V5ReH3 (space group No. 8)
functional: r2SCAN, from the Fermi surface
mean free-carrier plasma frequency ωpl: 3.79 eV